{"formula": "Ga3Al2SiSb4", "sg": "C2", "xc": "PBEsol, quasi-harmonic to first order, at constant pressure, with the electrons' part, if any", "heat capacity at constant pressure at 300 K by PBEsol [J/(mol K)]": 235}
{"formula": "HoSb", "sg": "Fm-3m", "xc": "PBEsol, quasi-harmonic to first order, at constant pressure, with the electrons' part, if any", "heat capacity at constant pressure at 300 K by PBEsol [J/(mol K)]": 49.4}
{"formula": "Th2CO", "sg": "R-3m", "xc": "PBEsol, quasi-harmonic to first order, at constant pressure, with the electrons' part, if any", "heat capacity at constant pressure at 300 K by PBEsol [J/(mol K)]": 91.2}
{"formula": "NaAgTe", "sg": "P4/nmm", "xc": "PBEsol, quasi-harmonic to first order, at constant pressure, with the electrons' part, if any", "heat capacity at constant pressure at 300 K by PBEsol [J/(mol K)]": 78.0}
{"formula": "PaTaTc2", "sg": "Fm-3m", "xc": "PBEsol, quasi-harmonic to first order, at constant pressure", "heat capacity at constant pressure at 300 K by PBEsol [J/(mol K)]": 100.0}
{"formula": "inverse perovskite Ba3PbO", "sg": "Pm-3m", "xc": "PBEsol, quasi-harmonic to first order, at constant pressure", "heat capacity at constant pressure at 300 K by PBEsol [J/(mol K)]": 125.0}
{"formula": "TiRh6Ir3", "sg": "C2/m", "xc": "PBEsol, quasi-harmonic to first order, at constant pressure, with the electrons' part, if any", "heat capacity at constant pressure at 300 K by PBEsol [J/(mol K)]": 247}
{"formula": "BaSi8", "sg": "R-3m", "xc": "PBEsol, quasi-harmonic to first order, at constant pressure, with the electrons' part, if any", "heat capacity at constant pressure at 300 K by PBEsol [J/(mol K)]": 190.8}
{"formula": "ThAl3", "sg": "P6_3/mmc", "xc": "PBEsol, quasi-harmonic to first order, at constant pressure", "heat capacity at constant pressure at 300 K by PBEsol [J/(mol K)]": 93.6}
{"formula": "brannerite-type CdV2O6", "xc": "PBEsol, quasi-harmonic to first order, at constant pressure, with the electrons' part, if any", "heat capacity at constant pressure at 300 K by PBEsol [J/(mol K)]": 171.0}
{"formula": "LaWO3N", "sg": "Ima2", "xc": "PBEsol, quasi-harmonic to first order, at constant pressure", "heat capacity at constant pressure at 300 K by PBEsol [J/(mol K)]": 115.8}
{"formula": "YNiAl2", "sg": "Cmcm", "xc": "PBEsol, quasi-harmonic to first order, at constant pressure, with the electrons' part, if any", "heat capacity at constant pressure at 300 K by PBEsol [J/(mol K)]": 93.2}
{"formula": "Zr3B5C", "sg": "P-62m", "xc": "PBEsol, quasi-harmonic to first order, at constant pressure, with the electrons' part, if any", "heat capacity at constant pressure at 300 K by PBEsol [J/(mol K)]": 149.4}
{"formula": "Ga2Al3SiSb4", "sg": "C2", "xc": "PBEsol, quasi-harmonic to first order, at constant pressure, with the electrons' part, if any", "heat capacity at constant pressure at 300 K by PBEsol [J/(mol K)]": 233}
{"formula": "zinc-blende AlP", "xc": "PBEsol, quasi-harmonic to first order, at constant pressure", "heat capacity at constant pressure at 300 K by PBEsol [J/(mol K)]": 41.4, "experiment": "heat capacity = 42 J/(mol K) (zincblende, 298.15 K)"}
{"formula": "Li3PrBi2", "sg": "P-3m1", "xc": "PBEsol, quasi-harmonic to first order, at constant pressure, with the electrons' part, if any", "heat capacity at constant pressure at 300 K by PBEsol [J/(mol K)]": 142.2}
{"formula": "LaRe2Si2", "sg": "Imma", "xc": "PBEsol, quasi-harmonic to first order, at constant pressure", "heat capacity at constant pressure at 300 K by PBEsol [J/(mol K)]": 115.5}
{"formula": "AuCd-type MoPt", "xc": "PBEsol, quasi-harmonic to first order, at constant pressure, with the electrons' part, if any", "heat capacity at constant pressure at 300 K by PBEsol [J/(mol K)]": 48.8}
{"formula": "TiMoP", "sg": "P-62m", "xc": "PBEsol, quasi-harmonic to first order, at constant pressure", "heat capacity at constant pressure at 300 K by PBEsol [J/(mol K)]": 66.9}
{"formula": "SmB2C2", "sg": "P4/mbm", "xc": "PBEsol, quasi-harmonic to first order, at constant pressure", "heat capacity at constant pressure at 300 K by PBEsol [J/(mol K)]": 72.5}
{"formula": "Tl2YCuTe3", "sg": "P6_3/mmc", "xc": "PBEsol, quasi-harmonic to first order, at constant pressure, with the electrons' part, if any", "heat capacity at constant pressure at 300 K by PBEsol [J/(mol K)]": 175.0}
{"formula": "Th2TiGeO8", "sg": "I-4m2", "xc": "PBEsol, quasi-harmonic to first order, at constant pressure", "heat capacity at constant pressure at 300 K by PBEsol [J/(mol K)]": 233}
{"formula": "RbNa2HoBr6", "sg": "C2", "xc": "PBEsol, quasi-harmonic to first order, at constant pressure, with the electrons' part, if any", "heat capacity at constant pressure at 300 K by PBEsol [J/(mol K)]": 252}
{"formula": "zinc-blende GaP", "sg": "F-43m", "xc": "PBEsol, quasi-harmonic to first order, at constant pressure", "heat capacity at constant pressure at 300 K by PBEsol [J/(mol K)]": 43.8, "experiment": "heat capacity = 43.8 J/(mol K) (298 K)"}
{"formula": "Al4CS4", "sg": "I-4", "xc": "PBEsol, quasi-harmonic to first order, at constant pressure, with the electrons' part, if any", "heat capacity at constant pressure at 300 K by PBEsol [J/(mol K)]": 179.1}
{"formula": "Be4B", "sg": "P4/nmm", "xc": "PBEsol, quasi-harmonic to first order, at constant pressure", "heat capacity at constant pressure at 300 K by PBEsol [J/(mol K)]": 78.0}
{"formula": "CaAgP", "sg": "P-62m", "xc": "PBEsol, quasi-harmonic to first order, at constant pressure", "heat capacity at constant pressure at 300 K by PBEsol [J/(mol K)]": 72.3}
{"formula": "BaRhP", "sg": "P2_13", "xc": "PBEsol, quasi-harmonic to first order, at constant pressure, with the electrons' part, if any", "heat capacity at constant pressure at 300 K by PBEsol [J/(mol K)]": 70.8}
{"formula": "ZrNb", "sg": "P4/mmm", "xc": "PBEsol, quasi-harmonic to first order, at constant pressure", "heat capacity at constant pressure at 300 K by PBEsol [J/(mol K)]": 50.6}
{"formula": "Mo3Al8", "sg": "C2/m", "xc": "PBEsol, quasi-harmonic to first order, at constant pressure, with the electrons' part, if any", "heat capacity at constant pressure at 300 K by PBEsol [J/(mol K)]": 241}
{"formula": "PaScOs2", "sg": "Fm-3m", "xc": "PBEsol, quasi-harmonic to first order, at constant pressure", "heat capacity at constant pressure at 300 K by PBEsol [J/(mol K)]": 100.0}
{"formula": "NbBe2B2", "sg": "I4/mmm", "xc": "PBEsol, quasi-harmonic to first order, at constant pressure", "heat capacity at constant pressure at 300 K by PBEsol [J/(mol K)]": 82.5}